Calculated properties

- gamma-WO3: vdW-DF2 (remark: it relaxed far from the starting structure) volume of the unit cell 459.2 Å³, number of atoms in the cell 32